Computed values

r²SCAN+rVV10 run on Cs4TeS (P4/mmm) finished: cell volume = 302.8 Å³, number of formula units Z = 1, volume per atom = 50.47 Å³
SevenNet-l3i5 (machine-learned potential) run on hexagonal ZrMn6GaSn5 (P-6m2, No. 187) finished: unit cell volume (13 atoms) = 222.1 Å³, volume per atom = 17.08 Å³
r²SCAN+rVV10 run on orthorhombic Rb2Pb2Te3 (Pnma, No. 62) finished: unit cell volume (28 atoms) = 1124 Å³
DFT-PBEsol run on trigonal Cd6S5Se (P3m1, No. 156) finished: unit-cell volume = 303.0 Å³, number of atoms in the cell = 12
DFT-r2SCAN run on orthorhombic ScSiH (Cmcm, No. 63) finished: unit cell volume = 149.3 Å³, number of formula units Z = 4
PET-OMAD-S (machine-learned potential) run on tetragonal Ba2Ca2Sb2O (I4/mmm, No. 139) finished: cell volume V = 410.9 Å³, number of formula units Z = 2, volume per atom = 29.35 Å³
MACE-MPA-0 (machine-learned potential) run on NaCl-type erbium monosulfide (remark: not the ground state) finished: unit cell volume = 163.0 Å³, number of atoms in the cell = 8
r²SCAN+D4 run on cubic SrTiO3 (Pm-3m) finished: cell volume = 59.30 Å³, number of formula units Z = 1